Computed values

DFT-r2SCAN run on CaFeIrC₂ (calcium iron iridium carbide) (space group No. 8) finished: N(EF) = 0.23 per eV per atom
r2SCAN+SOC run on TiMo₂W₃PtAl (space group No. 1) finished: cell volume per atom = 15.5 Å³/atom
DFT-r2SCAN run on Zr₃Sr/amorphous HfO₂ interface (remark: a learned potential made the glass) finished: Φm of the separated electrode = 2.762 eV, unrelaxed work of separation = 2.808 J/m2
r2SCAN+SOC run on CuAu-ordered copper indium diselenide, electron carriers (remark: The undoped crystal's own electrons and holes change the coefficient by 10 μV/K or more up to 10¹⁸ per cm³ at 300 K, up to 10¹⁹ at 600 K and up to 10¹⁹ at 900 K, and the second set's often at heavier doping and lower temperature too. Those values hang on the gap, and on giving electrons and holes the same relaxation time. r2SCAN usually makes a gap too narrow) finished: thermoelectric power at room temperature and a carrier density of 1e+18 cm⁻³ = -82 μV K⁻¹, thermoelectric power at room temperature and a carrier density of 1e+19 cm⁻³ = -50 μV K⁻¹
r2SCAN and HSE06 run on CuAl2Si2O7F2 (space group Pnma) finished: electronic contribution to the dielectric constant = 2.66, phonon contribution to the static permittivity = 3.16, n = 1.63, n_max − n_min = 0.060, below-bandgap Fresnel reflectance = 0.058, electronic polarizability = 12.6 Å³ per formula unit
r2SCAN+U+rVV10 run on Mn5CrO12 (space group C2/m) finished: slope of Eg versus pressure = -9.3 meV/GPa, calculated volume deformation potential of the band gap aV = 0.42 eV, d ln M/d ln V = 0.09, bulk modulus (K) = 45.4 GPa
r2SCAN+rVV10 run on LaAlN₂ (lanthanum aluminum nitride) (space group No. 129) finished: cell volume per atom = 13.1 Å³/atom
r2SCAN+rVV10 shifted to the HSE06 gap run on PdGeS₃ (space group No. 36) finished: n(0) = 2.81, electronic contribution to the dielectric constant = 7.90, refractive index n (λ = 589 nm) = 3.48, zero-frequency electronic birefringence Δn(0) = 0.368, optical birefringence at 589 nm = 0.704, direct-transition absorption onset at α = 1 × 10⁴ cm⁻¹ = 2.15 eV
r2SCAN+U run on SrLa₂Cu₂O₆ (strontium lanthanum copper oxide) (space group No. 139) finished: average atomic basin volume of strontium from Bader analysis = 15.4 Å^3, average atomic basin volume of lanthanum from Bader analysis = 18.2 Å^3, average atomic basin volume of copper from Bader analysis = 10.0 Å^3, average atomic basin volume of oxygen from Bader analysis = 12.6 Å^3
DFT-r2SCAN run on FrIO3 (space group R3m) finished: E_hull = 0.0 meV atom⁻¹, mass density = 6.09 g/cm³, SOC-corrected formation energy = -0.971 eV atom⁻¹
DFT-HSE06 run on cubic double perovskite La₂CoFeO₆ finished: calculated minimum direct energy gap = 3.88 eV
DFT-r2SCAN run on intermetallic ScAg₂ (space group No. 63) finished: N(EF) = 0.51 per eV per atom